r2SCAN+rVV10 predicts that Cs₃Pb₂NpSe₆ (C2/m, monoclinic) has a field gradient Vzz (Pb) of -1.26 ×10²¹ V/m² and a field gradient's asymmetry (Pb) of 0.88.
r2SCAN+rVV10 predicts that Au(111) on ZnTiO₃(0001) has a spacing of 2.31 Å.
r2SCAN meta-GGA predicts that La₂B₃C₂ (Cmmm, orthorhombic) has an interband ε2 (3 eV) of 7.3 and an interband ε2 (5 eV) of 5.2.
DFT (PBEsol) predicts that SnGe2SiO8 (P-4) has a lowest optical phonon at the zone centre (negative if imaginary) of 30.41 cm⁻¹, a mean electronic relative permittivity of 2.755, a long-wavelength refractive index (mean over directions) of 1.660 and a birefringence (extraordinary less ordinary index) of 0.040.
r2SCAN meta-GGA predicts that LaTiIr (P4/nmm) has a wavelength (dip in reflectance) of 550 nm and a reflectance (dip in reflectance) of 43 %.
r2SCAN, against HSE06's band edges predicts that interstitial As in Ga2SnO4 (Ama2) has a defect's donor level, below the conduction-band bottom of 1.90 eV, a defect's acceptor level, above the valence-band top of 2.26 eV and a defect's deepest level, from the nearer band edge of 1.90 eV.
HSE06 hybrid DFT gives MnFeSe₂ (I-42d, tetragonal) a formation energy of -0.87 eV/atom.
r2SCAN meta-GGA predicts that the Ru₂Si/Si(111) contact, with segregated Pt has an interface energy of -0.19 J/m².